Computed values

As₃Ca₃La (space group P2₁3) was studied in r²SCAN+rVV10, where its ratio of bulk to shear moduli (K/G) equals 1.63, its longitudinal elastic wave velocity (vl) equals 4.68 km/s, its shear sound velocity equals 2.72 km/s, its Debye sound velocity vD equals 3.02 km/s, its Debye characteristic temperature equals 303 K and its minimum phonon thermal conductivity equals 0.64 W/(m K). COSc₄ (space group Imma) was studied in r2SCAN (remark: metallic, and in good metals electrons carry most of the heat), where its ratio of bulk to shear moduli (K/G) equals 1.68, its longitudinal elastic wave velocity (vl) equals 7.21 km/s, its shear sound velocity equals 4.15 km/s, its Debye sound velocity vD equals 4.61 km/s, its Debye characteristic temperature equals 541 K and its minimum phonon thermal conductivity equals 1.3 W/(m K).